| formula | space group | case | theory | remark | result | experimental value |
|---|---|---|---|---|---|---|
| MgPt3 | Pm-3m | (111) surface, 4.5 Å film | hybrid DFT (HSE06) | doubtful | near-Fermi-level density of states (DOS, window half-width ≈ 0.2 eV) 0.621 states/eV per atom | - |
| CoWSb2 | P63/mmc | - | PBEsol+DMFT | - | largest long-lived d-shell local moment in the paramagnetic state 0.126 Bohr magnetons; maximum equal-time d-shell moment 1.314 Bohr magnetons; effective mass enhancement 1.185 | - |
| Ni<sub>2</sub>PdPt | P4/mmm, #123 | - | EAM (force field) | - | lowest zone-center optical phonon frequency (negative if imaginary) 119.7 cm⁻¹ | - |
| ordered Mg<sub>0.5</sub>Zn<sub>0.5</sub>O | Pm, #6 | - | DFT (r2SCAN) | - | D<sub>calc</sub> 4.273 g/cm^3; average nearest-neighbor distance 1.966 Å; unit-cell parameter a 5.156 Å; unit-cell parameter b 6.505 Å; length of lattice vector c 5.639 Å; β (conventional cell) 90.02 deg | - |
| CuC<sub>3</sub>NH<sub>4</sub>I | P-1, #2 | Si-for-N substitution, chemical potentials set by the host's decomposition products | r2SCAN+rVV10 with HSE06 band edges | - | charge-state +1 formation energy (E<sub>F</sub> at the VB maximum) 2.81 eV; charge-state 0 formation energy (E<sub>F</sub> at the VB maximum) 3.16 eV; charge-state -1 formation energy (E<sub>F</sub> at the VB maximum) 4.35 eV | - |
| trigonal ReMo₃S₄Se₂Te₂ | P3m1 | - | rVV10 | - | volume per atom 21 Å³ per atom | - |
| NaLuS2 | R-3m | - | rVV10 | - | unit-cell parameter a 3.911 Å; length of lattice vector c 19.810 Å | a = 3.885, c = 19.87 Å (α-NaFeO2 type, X-ray diffraction) |
| Ge<sub>7</sub>Si<sub>2</sub>Sn<sub>3</sub> | C2, #5 | neutral Sn-site vacancy (next to 3 Ge and 1 Sn), 36-atom supercell, referenced to the pure elements | SCAN | doubtful: it includes the strain energy of another functional's geometry | energy of formation 1.4 eV | - |